First-principles data

Sr3RhO5 (P2_1/m) by r²SCAN => density 5.53 g/cm³, energy above competing phases 63 meV/atom, cohesive energy 5.12 eV/atom, states at Fermi level 0.13 per eV per atom
MgHg2Zn2O5 (R3m) by r²SCAN => density 7.687 g/cm³, mean distance to the nearest neighbour 2.001 Å, lattice constant a 3.314 Å, lattice constant c 43.34 Å, mean distance from the Hg site to its 4 nearest neighbours 2.244 Å
Mn6In2B (P-3m1) by r²SCAN => density 7.01 g/cm³, energy above competing phases 57 meV/atom, cohesive energy 3.44 eV/atom, states at Fermi level 0.41 per eV per atom
SrIn2ZrN4 (R-3m) by r²SCAN => density 6.33 g/cm³, energy above competing phases 185 meV/atom, cohesive energy 4.58 eV/atom
SrSn2O5 (Pnma) by r2SCAN+rVV10 => density 6.51 g/cm³, energy above competing phases 34 meV/atom, cohesive energy 5.19 eV/atom
melt-quenched amorphous Ge–Sb–Te–Se (26 at.% Ge, 29 at.% Sb, 24 at.% Te and 21 at.% Se) by r2SCAN+rVV10 (remark: a learned potential made the glass) => density 5.48 g/cm³
SrCaAlTaO6 (F-43m) by r²SCAN => density 6.208 g/cm³, mean distance to the nearest neighbour 2.069 Å, lattice constant a 7.729 Å, mean distance from Sr to its 12 nearest neighbours 2.733 Å, mean distance from Ca to its 12 nearest neighbours 2.733 Å
Ta7Te4Se9 (R3) by r²SCAN => density 8.85 g/cm³, energy above competing phases 24 meV/atom, cohesive energy 5.13 eV/atom
BeGeSi2As2 (Cmc2_1) by r²SCAN => density 4.03 g/cm³, energy above competing phases 30 meV/atom, cohesive energy 3.95 eV/atom
LaRh3B2 (P6/mmm) by r²SCAN => density 9.52 g/cm³, energy above competing phases 20 meV/atom, cohesive energy 6.16 eV/atom, states at Fermi level 0.49 per eV per atom
BaMn2Ga9 (P6/mmm) by r²SCAN => density 6.44 g/cm³
ScCoZn11 (C2/m) by r²SCAN => density 7.33 g/cm³
Sr2Au2TiSe5 (C2/m) by r²SCAN => density 6.992 g/cm³, mean distance to the nearest neighbour 2.701 Å, lattice constant a 12.31 Å, lattice constant b 3.995 Å, lattice constant c 10.89 Å, β of the conventional cell 116.1 °
Mn3O2(TeO3)2 (C2/c) by r2SCAN+U+rVV10 => density 5.16 g/cm³, energy above competing phases 44 meV/atom
AgBi8Sc7(BO3)16 (P-1) by r²SCAN => density 5.50 g/cm³, energy above competing phases 9 meV/atom, cohesive energy 6.06 eV/atom
GaS (R-3m) by r2SCAN+rVV10 => density 3.91 g/cm³, energy above competing phases 6 meV/atom, cohesive energy 3.82 eV/atom; vs measured: GaS (hexagonal (lamellar), P63/mmc): density = 3.86 g/cm³